{"compound": "Ba2ScO3", "space_group": "Immm", "method": "HSE06", "density of states N(E) averaged over approximately EF ± 0.2 eV [states/eV per atom]": 0.105}
{"compound": "Cu2PtSn8", "space_group": "C2/m", "method": "r2SCAN", "average Bader charge of Pt [e]": -1.12, "average Bader charge of Cu [e]": -0.15, "average Bader charge of Sn [e]": 0.18}